We ran MACE-MPA-0 (machine-learned potential) on ZnMo4C2P [P-6m2] and found that its lowest Γ-point phonon frequency excluding acoustic modes (imaginary reported as negative) is 79.85 1/cm.
We ran PBEsol on Co2Fe7 [P-3m1] and found that its lowest Γ-point phonon frequency excluding acoustic modes (imaginary reported as negative) is 154.2 1/cm.
When CaNiGeSi2 [I4mm] is calculated with PET-OMat-S (machine-learned potential), the lowest Γ-point phonon frequency excluding acoustic modes (imaginary reported as negative) is 115.5 1/cm.
When MoTiNbS6 [P3m1] is calculated with r2SCAN+D3(BJ), the lowest Γ-point phonon frequency excluding acoustic modes (imaginary reported as negative) is 25.76 1/cm.
When AlPd3 [Pm-3m] is calculated with HSE06, the lowest Γ-point phonon frequency excluding acoustic modes (imaginary reported as negative) is 119.3 1/cm.
When Cu3SrBa2O6 [C2/m] (+2.4% biaxial strain in the (100) plane) is calculated with r2SCAN, the lowest Γ-point phonon frequency excluding acoustic modes (imaginary reported as negative) is 102.3 1/cm.
We ran PBEsol on Zn3LaGe [I4mm] and found that its lowest Γ-point phonon frequency excluding acoustic modes (imaginary reported as negative) is 75.60 1/cm, its phonon-limited basal-plane resistivity at 300 K is 19.39 uOhm cm, its c-axis resistivity due to electron-phonon scattering at 300 K is 48.94 uOhm cm, its electron-phonon interaction constant lambda is 0.295 and its electronic MFP λ_e (T = 300 K) is 10.26 nm.
When CdCu2SiSe4 [Pmn2_1] (+3% uniaxial strain along [010]) is calculated with HSE06, the lowest Γ-point phonon frequency excluding acoustic modes (imaginary reported as negative) is 43.81 1/cm.